First-principles data

With DFT-r2SCAN, we obtain for Sc3Co2Sn4 (space group C2/m) a magnitude of m<sub>s</sub>(Co) with SOC of 1.37 μ_B.
Calculations on Ti4CoNi3 (space group Pmma) with DFT-r2SCAN yield a main component V<sub>zz</sub> of the EFG tensor at Co of -1.20 ×10²¹ V/m², a (V<sub>xx</sub> − V<sub>yy</sub>)/V<sub>zz</sub> at the Co site of 0.32, a magnitude of the Co quadrupole coupling constant of 12.2 MHz and a maximum cobalt nuclear quadrupole resonance (NQR) frequency of 2.59 MHz.
Calculations on Ge<sub>4</sub>Hf<sub>4</sub>ScTa (space group No. 83) with DFT-r2SCAN yield a modulus of elasticity in shear of 90 GPa and an E of 222 GPa.
With PBEsol+DMFT, we obtain for Cr<sub>8</sub>GaIn (space group No. 83) (shear strain of +3% between the [110] and [001] directions) a max. long-lived d moment (PM state) of 0.231 μ_B, a highest instantaneous on-site magnetic moment of the d electrons of 2.017 μ_B and a mass enhancement m*/m of 1.334.
With DFT-HSE06, we obtain for AuSrTe<sub>3</sub>Y (space group No. 63) a computed direct gap E<sub>g</sub>^dir of 1.46 eV, a computed E<sub>g</sub> (with SOC) of 1.03 eV and a computed direct band gap with SOC of 1.24 eV.
With HSE06 + SOC, we obtain for electrons in Cu2MoO4 (space group Fddd) a maximum PF/τ at 300 K of 12 ×10¹⁰ W/(m K² s), a maximum PF/τ at 600 K of 22 ×10¹⁰ W/(m K² s) and a maximum PF/τ at 900 K of 25 ×10¹⁰ W/(m K² s).
Calculations on Al<sub>2</sub>As<sub>4</sub>BGa (space group No. 25) with MS1 yield an electron band mass of 0.21 m₀.
Calculations on Ga<sub>3</sub>La<sub>2</sub>Pt<sub>4</sub>Rh (space group No. 115) with DFT-r2SCAN yield a volume-specific absorption cross-section σ<sub>abs</sub>/V of a small sphere in H₂O (400–700 nm) of 19 μm²/μm³ and a volume-specific absorption cross-section σ<sub>abs</sub>/V of a small sphere in H₂O (700–1350 nm) of 5.2 μm²/μm³.
Calculations on GeN<sub>4</sub>SnZn<sub>2</sub> (space group No. 31) (at 600 kelvin) with DFT-r2SCAN yield a cutoff frequency for 50% of the phonon heat transport of 65 cm^-1 and a cutoff frequency for 90% of the phonon heat transport of 145 cm^-1.
Calculations on MnO<sub>4</sub>Rb<sub>3</sub> (space group No. 5) with r²SCAN+U yield an energy above the ground-state hull of 56 meV atom⁻¹ and a crystal density of 3.75 g/cm3.
Calculations on C15 Co<sub>2</sub>Yb (+2% (001) biaxial strain) with DFT-PBEsol yield a crystal density of 11.08 g/cm3, a ⟨d<sub>NN</sub>⟩ of 2.600 Å, a minimum distance from Yb to its nearest neighbors of 2.857 Å, a maximum distance from Yb to its first-shell neighbors of 3.049 Å and a strain perpendicular to the (001) plane of -2.448 %.
With DFT-HSE06, we obtain for NiAs-type CuSn ((0001) biaxial strain, ε<sub>∥</sub> = +2%, ε<sub>⊥</sub> = 0) a min. optical phonon freq. at Γ (imag. as negative) of 91.15 cm^-1.
Calculations on the (111) surface of γ′-Ni3Al (space group Pm-3m) with RPBE yield a DFT-RPBE adsorption energy E<sub>ads</sub> of H of -0.68 eV, a *OH adsorption energy ΔE from RPBE of -0.17 eV and a RPBE-calculated ΔE<sub>ads</sub>(H) − ΔE<sub>ads</sub>(OH) of -0.51 eV.
Calculations on a carbon substitutional on oxygen (CO) in CsO<sub>12</sub>Se<sub>2</sub>Ta<sub>3</sub> (space group No. 164) (Wyckoff 6i, x = 0.49, y = 0.51, z = 0.82, growth conditions giving the defect its lowest formation energy) with r²SCAN with HSE06 band edges (remark: further charges may be stable) yield a defect formation energy at the valence band maximum (q = +4) of -7.22 eV, a defect formation energy at the valence band maximum (q = +3) of -4.20 eV, a defect formation energy at the valence band maximum (q = +2) of -2.11 eV, a defect formation energy at the valence band maximum (q = -1) of 8.53 eV and a defect formation energy at the valence band maximum (q = -2) of 10.95 eV.
Calculations on LiNbO<sub>6</sub>Sc<sub>2</sub> (space group No. 146) with DFT-r2SCAN yield an E<sub>form</sub> of -3.29 eV/atom.
Calculations on AcCs<sub>3</sub>Sm<sub>2</sub>Te<sub>6</sub> (space group No. 12) with r²SCAN+rVV10 (remark: 4f levels left out) yield a computed direct gap E<sub>g</sub>^dir of 2.14 eV, a computed E<sub>g</sub> (with SOC) of 1.44 eV and a computed direct band gap with SOC of 2.00 eV.
Calculations on blue gold (AuIn<sub>2</sub>) (under uniaxial strain of +1.6% in the [111] direction) with DFT-HSE06 (remark: doubtful) yield an energy difference ΔE with respect to the unstrained lattice of -0.174 meV atom⁻¹.
With r²SCAN+rVV10, we obtain for GePdS<sub>2</sub>Se (space group No. 12) (at 300 kelvin) a 100 × F<sub>cubic</sub>/F<sub>harmonic</sub> at classical thermal displacements of 17, a 100 × τ<sub>4ph</sub>⁻¹/τ<sub>total</sub>⁻¹ for heat-carrying modes of 10 and a coherence contribution to lattice thermal conductivity in percent of 0.00.
With HSE06 + SOC, we obtain for CuAu-ordered InAlAs2 (space group P-4m2) an intrinsic electrical conductivity in the a direction divided by the relaxation time at 900 K of 0.00056 ×10¹⁸ per Ω m s and a c-axis electrical conductivity per relaxation time σ/τ of the undoped material at 900 K of 0.00032 ×10¹⁸ per Ω m s.
Calculations on AgCa<sub>2</sub>Pd<sub>3</sub> (space group No. 166) with DFT-r2SCAN yield a B<sub>0</sub> of 94 GPa.
With DFT-r2SCAN, we obtain for CdIr<sub>2</sub>Nb (space group No. 123) a volume per atom of 16.4 A^3/atom.
With r²SCAN+rVV10, we obtain for AuCsS<sub>3</sub>U (space group No. 63) an average net Bader charge per Cs atom of 0.82 e, an average net Bader charge per Au atom of -0.01 e, an average net Bader charge per U atom of 2.08 e and an average net Bader charge per S atom of -0.96 e.
With DFT-r2SCAN, we obtain for InNi<sub>2</sub>Sn (space group No. 59) an occupation n_5s per Sn atom of 1.5, a normalized first moment of the occupied Sn 5s projected density of states about E<sub>F</sub> of -7.40 eV, an occupation n_5p per Sn atom of 2.7 and a normalized first moment of the occupied Sn 5p projected density of states about E<sub>F</sub> of -3.32 eV.
With DFT-PBEsol, we obtain for CHfIn<sub>7</sub>O<sub>32</sub>V<sub>7</sub> (space group No. 8) a net spin moment of 0.00 μ_B/atom.